Simulation summary

At the DFT (r2SCAN) level, Ni4InSb12 [Im-3, cubic] shows a bulk modulus of 79 GPa.
At the DFT (r2SCAN) level, Ti3Ni4 [R-3] shows a bulk modulus of 181 GPa.
At the DFT (r2SCAN) level, SrMnIrP2 [I-4m2] shows a bulk modulus of 96 GPa.
At the DFT (r2SCAN) level, Ti2C [Fd-3m, cubic] shows a bulk modulus of 148 GPa.
At the PET-MAD-S 1.6 (machine-learned potential) level, Ti2NbGe6 [C222, orthorhombic] shows a bulk modulus of 117 GPa.
According to DFT (r2SCAN), K2Mo2O7 [P-1, triclinic] has a bulk modulus of 32 GPa.
According to r2SCAN+rVV10, LaAuS2 [P21/m] has a bulk modulus of 38 GPa.
According to MACE-MPA-0 (machine-learned potential), Al3Ga4P6As [R3m, rhombohedral] has a bulk modulus of 86 GPa.
At the r2SCAN+U+rVV10 level, CuO [C2/c, monoclinic] shows a bulk modulus of 164 GPa.
At the DFT (r2SCAN) level, Ba2InSn2 [C2/m, monoclinic] shows a bulk modulus of 32 GPa.
At the DFT (r2SCAN) level, HfCoNiZn [F-43m, cubic] shows a bulk modulus of 161 GPa.
At the r2SCAN+U level, MgCoMo4O8 [F-43m] shows a bulk modulus of 163 GPa.